We ran r2SCAN+rVV10 on Co5NiSe12 (C2/m) and found that its cell volume (36 atoms) is 656.3 Å³.
We ran PBEsol on AsNbS4 (I-4) and found that its unit-cell volume (12 atoms) is 306.1 Å³.
We ran PET-MAD-S 1.6 (machine-learned potential) on NbMoSi4 (Amm2) (remark: doubtful: it relaxed to a cell whose proportions differ from the given one's by over 8%) and found that its cell volume (Z = 2) is 169.7 Å³ and its volume per atom is 14.14 Å³.
We ran r2SCAN+U on FeCu16Gd7O32 (P2) and found that its unit cell volume is 613.2 Å³, its number of formula units Z is 1 and its volume per atom is 10.95 Å³.
When CdNi2B (C2/m) is calculated with r2SCAN, the unit cell volume (Z = 4) is 181.1 Å³.
When iron(III) antimonate (I41md) is calculated with r2SCAN+U, the unit-cell volume (Z = 4) is 266.2 Å³.
We ran HSE06 on Zn3CdSTe3 (Cm) and found that its unit cell volume (16 atoms) is 448.8 Å³.
When lanthanum tantalate (I41/amd) is calculated with HSE06, the cell volume is 395.9 Å³ and the number of atoms in the cell is 24.
When BiAuHg2 (F-43m) is calculated with PET-MAD-S 1.6 (machine-learned potential), the cell volume is 383.4 Å³ and the number of formula units Z is 4.
We ran rVV10 on W4SnS3Se7 (P3m1) and found that its unit cell volume (15 atoms) is 324.5 Å³.
When Ga3PSb2 (Imm2) is calculated with PET-OMAD-S (machine-learned potential), the cell volume is 303.8 Å³ and the number of atoms in the cell is 12.
We ran PBEsol on strontium hafnate (R3m) and found that its unit cell volume (hexagonal axes, Z = 3) is 206.3 Å³.
We ran r2SCAN on Lu2SeF4 (P4/mbm) and found that its unit cell volume (14 atoms) is 245.7 Å³ and its volume per atom is 17.55 Å³.
We ran PBE on Ti3Hf2C5 (R-3m) and found that its unit cell volume (hexagonal axes, 30 atoms) is 334.7 Å³ and its volume per atom is 11.16 Å³.
We ran HSE12s+SOC on Ti2Ru3IrAl2 (P4/mmm) and found that its unit cell volume is 109.1 Å³ and its number of atoms in the cell is 8.
When plutonium monosilicide (Fm-3m) is calculated with r2SCAN (remark: not the ground state), the cell volume (Z = 4) is 199.0 Å³ and the volume per atom is 24.87 Å³.
We ran r2SCAN on GaSc2YN4 (Pmm2) and found that its unit-cell volume (Z = 1) is 115.7 Å³.
We ran PBEsol on lutetium (P63/mmc) and found that its unit-cell volume (2 atoms) is 55.05 Å³.
We ran r2SCANh on beta-sodium azide and found that its volume of the unit cell (hexagonal axes) is 171.8 Å³ and its number of atoms in the cell is 12.
We ran BLYP on Al2Zn2Sr (Fmmm) and found that its cell volume (20 atoms) is 439.7 Å³.
When TiRu3C2N2 (I4/mmm) is calculated with r2SCAN, the conventional cell volume (16 atoms) is 157.2 Å³.
We ran r2SCAN on Al4InN5 (Cmc21) and found that its unit cell volume is 450.4 Å³, its number of formula units Z is 4 and its volume per atom is 11.26 Å³.
When In3Pd2Rh (P4/mmm) is calculated with PET-MAD-S 1.6 (machine-learned potential), the cell volume (Z = 1) is 103.1 Å³.
We ran r2SCANh on mercuric sulfate (C2) and found that its volume of the unit cell is 362.2 Å³ and its number of formula units Z is 4.
When Ga3PAs2 (Pmm2) is calculated with PBEsol, the cell volume (12 atoms) is 261.1 Å³.
When AgLiS (C2/m) is calculated with r2SCAN+rVV10, the unit cell volume is 622.8 Å³ and the number of atoms in the cell is 36.
When Ga4InZn3Ba2 (P-4m2) is calculated with r2SCAN, the unit cell volume (Z = 1) is 228.4 Å³.
When BaCaSb4 (Pm) is calculated with PET-OMat-S (machine-learned potential), the volume of the conventional unit cell is 197.9 Å³ and the number of atoms in the cell is 6.
We ran PBEsol on VTaO5 (Cmmm) and found that its conventional cell volume (28 atoms) is 478.5 Å³ and its volume per atom is 17.09 Å³.
When GaScO3 (C2/m) is calculated with SevenNet-l3i5 (machine-learned potential), the conventional cell volume is 227.6 Å³ and the number of formula units Z is 4.
When InAt (Fm-3m) is calculated with PBEsol, the unit cell volume (Z = 4) is 327.0 Å³.
We ran r2SCAN+U on RuSnFeO6 (P42nm) and found that its volume of the unit cell is 199.6 Å³ and its number of formula units Z is 2.